compound  space group  system  method  result
tetragonal CoGe2  No. 136  +2% biaxial strain in the (001) plane  DFT-PBEsol  cell volume per atom 17 Å3/atom
L10 CoPt  No. 123  -  MACE-MPA-0 (machine-learned potential)  frequency of the lowest Γ-point optical mode (negative values denote imaginary frequencies) 146.9 cm⁻¹
triclinic C10H18N4O6  No. 2  -  r2SCAN+rVV10  m_e* (2° from a*) 4.8 mₑ; effective mass m_n* for electrons 15° away from [01−1] 16 mₑ; effective mass m_n* for electrons 3° away from [011] 24 mₑ
trigonal SrCo2F6  No. 162  at 300 K  r2SCAN+U  lattice thermal conductivity (k_L) 3.6 W/mK; κ_L (isotopically pure) 3.6 W/mK; κ_L at 100 nm grain size 2.8 W/mK; phononic thermal diffusivity 1.4 mm²/s; constant-volume volumetric heat capacity ρc_v 2.53 MJ/(m³ K); heat-capacity-weighted anharmonic linewidth-to-frequency ratio in percent 3.4